Computed values

* PbCH5SBr3 [Pm]: r²SCAN E above hull 4 meV/atom, cohesive energy 3.10 eV per atom, volumetric mass density 3.78 g cm⁻³, ΔHf (incl. SOC) -0.432 eV per atom
* EuO6Ra2U [P2_1/c]: r²SCAN (remark: One compound that might be among its lowest competing phases, Ra17U11O42 (structure by analogy, space group P-1, with 70 atoms in its primitive cell), went uncalculated, so the energy above the hull may be too low) E above hull 0.0 meV/atom
* WMo3Te2Se6 [P3m1]: r2SCAN+rVV10 E above hull 25 meV/atom, cohesive energy 4.55 eV per atom, volumetric mass density 7.62 g cm⁻³, ΔHf (incl. SOC) -0.574 eV per atom
* NiO6V2 [Amm2]: r2SCAN+U E above hull 99 meV/atom, volumetric mass density 3.27 g cm⁻³
* K3O8RhV2 [P-3m1]: r²SCAN E above hull 8 meV/atom, cohesive energy 5.07 eV per atom, volumetric mass density 3.69 g cm⁻³
* O13Re2Sb4 [P-1]: r2SCAN+rVV10 E above hull 41 meV/atom, cohesive energy 4.97 eV per atom, volumetric mass density 6.00 g cm⁻³, ΔHf (incl. SOC) -1.579 eV per atom
* Br6CsPuSr [P-31c]: r2SCAN+rVV10 E above hull 65 meV/atom, cohesive energy 3.80 eV per atom, volumetric mass density 4.12 g cm⁻³, ΔHf (incl. SOC) -2.080 eV per atom
* Na2O6Rh2Sn [C2/m]: r²SCAN E above hull 12 meV/atom, cohesive energy 4.51 eV per atom, volumetric mass density 5.76 g cm⁻³, ΔHf (incl. SOC) -1.480 eV per atom
* CsI6Tl2Y [R3]: r2SCAN+rVV10 E above hull 65 meV/atom, cohesive energy 3.11 eV per atom, volumetric mass density 4.80 g cm⁻³, ΔHf (incl. SOC) -1.212 eV per atom
* AlF4Li [C2/c]: r²SCAN E above hull 13 meV/atom, cohesive energy 5.09 eV per atom, volumetric mass density 2.59 g cm⁻³
* F12NaRb2Ti3 [P2_1/m]: r2SCAN+U E above hull 0.0 meV/atom, volumetric mass density 3.35 g cm⁻³
* Li4Ce3AgSe8 [R-3m]: r²SCAN E above hull 52 meV/atom, cohesive energy 4.15 eV per atom, volumetric mass density 5.20 g cm⁻³
* Na4Ru(NO2)6·H2O [C2/c]: r²SCAN E above hull 100 meV/atom, cohesive energy 3.98 eV per atom, volumetric mass density 2.65 g cm⁻³
* RbK2IrH6 [Fm-3m]: r²SCAN E above hull 17 meV/atom, cohesive energy 2.80 eV per atom, volumetric mass density 3.92 g cm⁻³, ΔHf (incl. SOC) -0.443 eV per atom
* BLiO2 [P2_1/c]: r²SCAN E above hull 16 meV/atom, cohesive energy 5.91 eV per atom, volumetric mass density 2.24 g cm⁻³ [experimental value: density 2.18 g/cm³]
* Cs2Cu(SeO4)2·4H2O [P2_1/c]: r²SCAN E above hull 0.0 meV/atom, cohesive energy 3.65 eV per atom, volumetric mass density 3.42 g cm⁻³
* AsGd2O2SbZn2 [P4mm]: r²SCAN E above hull 7 meV/atom, cohesive energy 4.67 eV per atom, volumetric mass density 7.48 g cm⁻³, ΔHf (incl. SOC) -1.912 eV per atom
* Cu2F7Fr2 [C2/m]: r²SCAN E above hull 74 meV/atom, volumetric mass density 5.91 g cm⁻³, ΔHf (incl. SOC) -2.195 eV per atom
* GeSe3Ti [Pnma]: r2SCAN+rVV10 E above hull 10 meV/atom, cohesive energy 4.29 eV per atom, volumetric mass density 5.00 g cm⁻³
* Cs2RbInBi2 [Ibam]: r2SCAN+rVV10 E above hull 0.0 meV/atom, cohesive energy 2.22 eV per atom, volumetric mass density 5.31 g cm⁻³, ΔHf (incl. SOC) -0.535 eV per atom
* C2H6O6Zn [P2_1/c]: r2SCAN+rVV10 E above hull 83 meV/atom, cohesive energy 4.31 eV per atom, volumetric mass density 2.32 g cm⁻³
* Na3MnTi2Te6 [C2/m]: r2SCAN+rVV10 E above hull 19 meV/atom, cohesive energy 3.55 eV per atom, volumetric mass density 5.08 g cm⁻³, ΔHf (incl. SOC) -0.895 eV per atom
* CeNa2NpSe4 [P2/m]: r2SCAN+rVV10 E above hull 0.0 meV/atom, cohesive energy 4.63 eV per atom, volumetric mass density 5.68 g cm⁻³
* CsTbZnTeSe2 [Cmcm]: r2SCAN+rVV10 (remark: 4f levels left out) E above hull 20 meV/atom, volumetric mass density 5.40 g cm⁻³, ΔHf (incl. SOC) -1.521 eV per atom
* Ag2F6Mn [P-3]: r2SCAN+U E above hull 0.0 meV/atom, volumetric mass density 5.44 g cm⁻³
* Cl3I2Tl5 [C2/m]: r2SCAN+rVV10 E above hull 41 meV/atom, cohesive energy 2.84 eV per atom, volumetric mass density 6.35 g cm⁻³, ΔHf (incl. SOC) -0.892 eV per atom
* Cl6Li2MnTl [P-1]: r2SCAN+U+rVV10 E above hull 69 meV/atom, volumetric mass density 3.25 g cm⁻³, ΔHf (incl. SOC) -1.526 eV per atom
* C21H30AuF6Sb [R3]: r2SCAN+rVV10 E above hull 124 meV/atom, cohesive energy 4.50 eV per atom, volumetric mass density 2.35 g cm⁻³, ΔHf (incl. SOC) -0.363 eV per atom
* K4O12PuU3 [Im-3m]: r2SCAN+U E above hull 26 meV/atom, volumetric mass density 6.84 g cm⁻³
* Sr2Cu3O4Br2 [I4/mmm]: r2SCAN+U E above hull 4 meV/atom, volumetric mass density 4.85 g cm⁻³
* Ca3Hf4O12Sr [Pm]: r²SCAN E above hull 8 meV/atom, cohesive energy 7.02 eV per atom, volumetric mass density 7.14 g cm⁻³, ΔHf (incl. SOC) -3.643 eV per atom
* Al4GeS4 [Pa-3]: r²SCAN E above hull 0.0 meV/atom, cohesive energy 4.31 eV per atom, volumetric mass density 2.68 g cm⁻³